According to DFT-r2SCAN, the 99Ru Mössbauer spectrum of Gd2Ru3Ge5 (Ibam) has a mean isomer shift against Ru metal of -0.44 mm/s.